First-principles data

crystal	symmetry	method	result
Cs(H2S)(SeH)	P21/m	HSE06	calculated minimum direct energy gap 3.93 eV; calculated SOC-corrected band gap 3.83 eV; D_calc 2.62 g/cm3; energy relative to the most stable decomposition products 9 meV per atom
BaAu10Sb (barium gold antimonide)	Pmmm	r2SCAN	cell volume per atom 21.4 Å³/atom
Ce5Am3N8	R-3m	r2SCAN	cell volume per atom 16.1 Å³/atom
intermetallic Y2Mg3Ni2	Cmmm	r2SCAN	density of states at the Fermi energy 0.63 per eV per atom